Simulation summary

Calculations on LaYO4 (space group #8) with DFT-r2SCAN yield a hull distance of 28 meV/atom, a cohesive energy of 6.39 eV/atom and a density ρ of 5.71 g/cc.
With DFT-r2SCAN, we obtain for RhScZnO4 (space group #74) (at 600 K) a wavenumber below which vibrational modes carry 50% of the heat current of 68 cm^-1 and a wavenumber below which vibrational modes carry 90% of the heat current of 210 cm^-1.
Calculations on WTi2Zr (space group #123) with DFT-PBEsol (remark: doubtful) yield an electron-phonon resistivity at 300 K of 67 μΩ cm.
With r2SCAN+rVV10, we obtain for Hg(ClO3)(OH) (space group Pbcm) a first-neighbor distance r(H–O) of 0.99 Å, a first-neighbor distance r(Cl–O) of 1.49 Å and a first-neighbor distance r(Hg–O) of 2.06 Å.
Calculations on a substitutional Cl impurity at the Se site (ClSe) in InSbSe (space group #8) (site 2a at 0.89 0 0.22) with r2SCAN+rVV10 with HSE06 band edges yield a 300 K emission peak width (FWHM) for capture of a VBM hole by the -1 charge state of 0.39 eV.
With r2SCAN+rVV10 with HSE06 band edges, we obtain for ZnF2 (110) with a Pd (111) overlayer a barrier height ΦBn of 1.85 eV.
With DFT-r2SCAN, we obtain for Zn2NiCa (space group #63) an absorptive part of the interband relative permittivity at 3 eV of 8.4 and an absorptive part of the interband relative permittivity at 5 eV of 3.5.
Calculations on Mn3W(PO4)6 (space group R3) with r2SCAN+U yield an average volume per atom of 12 Å³ per atom.